{"compound": "α-quartz SiO2", "space_group": "P3221", "system": "As on Si's site next to a vacancy of Si", "method": "PBE0", "remark": "As_Si–v_Si(-3) may not be converged; the host may rearrange around v_Si(-2)", "complex binding energy (As_Si^- + V_Si^2- → (As_Si–V_Si)^3-, positive if bound) [eV]": 2.08}
{"compound": "bixbyite In2O3", "system": "H_i–V_In", "method": "DFT-HSE06", "remark": "the host may rearrange around v_In–H_i(+1)", "complex binding energy (E_F = E_v + E_g/2, positive if bound) [eV]": 1.30}
{"compound": "ordered Hf0.5Zr0.5O2", "space_group": "#7", "system": "Y_Zr–W_Hf, alloy with ordered site occupancy", "method": "DFT-r2SCAN", "complex binding energy (W_Hf^2+ + Y_Zr^- → (W_Hf–Y_Zr)^+, positive if bound) [eV]": 0.48, "complex binding energy (W_Hf^+ + Y_Zr^- → (W_Hf–Y_Zr)^0, positive if bound) [eV]": 0.36, "complex binding energy (W_Hf^0 + Y_Zr^- → (W_Hf–Y_Zr)^-, positive if bound) [eV]": 0.11, "complex binding energy (W_Hf^- + Y_Zr^- → (W_Hf–Y_Zr)^2-, positive if bound) [eV]": -0.11, "complex binding energy (W_Hf^2- + Y_Zr^- → (W_Hf–Y_Zr)^3-, positive if bound) [eV]": -0.12}